{"compound": "a-SnO2-In2O3 (molar ratio 77.3:22.7)", "method": "r2SCAN+rVV10", "remark": "a learned potential made the glass", "vibrational entropy at 300 K [k_B per atom]": 2.47, "zero-point energy [meV/atom]": 66.1}
{"compound": "a-In10Ge38Se52 (at.%)", "method": "r2SCAN+rVV10", "remark": "a learned potential made the glass", "vibrational entropy at 300 K [k_B per atom]": 4.93, "zero-point energy [meV/atom]": 25.3}
{"compound": "amorphous 98SnO2·2Sb2O5", "method": "r2SCAN+rVV10", "remark": "a learned potential made the glass", "vibrational entropy at 300 K [k_B per atom]": 2.33, "zero-point energy [meV/atom]": 69.2}
{"compound": "a-La0.43Al0.22Hf0.18Zr0.17O0.74N0.63", "method": "r2SCAN+rVV10", "remark": "a learned potential made the glass", "vibrational entropy at 300 K [k_B per atom]": 2.62, "zero-point energy [meV/atom]": 64.3}